PBEsol run on claudetite (arsenic(III) oxide) finished: cell volume (Z = 4) = 314.2 Å³
r2SCAN+U run on Sn2TaMoO6 (Fm-3m) finished: cell volume (40 atoms) = 533.2 Å³
PET-MAD-S 1.6 (machine-learned potential) run on CaCuAsF (P4/nmm) finished: cell volume = 130.8 Å³, number of formula units Z = 2
PBEsol run on Fe3Co2PtNi2 (Fmmm) finished: cell volume (Z = 4) = 365.9 Å³, volume per atom = 11.44 Å³